Computed values

Task: estimate the r2SCAN+D4 result for triclinic Cl2Hg5O4 in P-1.
Answer: lattice energy U_L 357.1 kJ mol⁻¹

Task: estimate the r2SCAN+D4 result for orthorhombic ClF4P in Cmcm.
Answer: lattice energy U_L 37.2 kJ mol⁻¹

Q: What does r2SCAN+rVV10 give for monoclinic Cl2CrO2 in P21?
A: The lattice energy U_L is 53.6 kJ mol⁻¹.

Task: estimate the r2SCAN+D4 result for Hg(CN)2 in I-42d.
Answer: lattice energy U_L 126.2 kJ mol⁻¹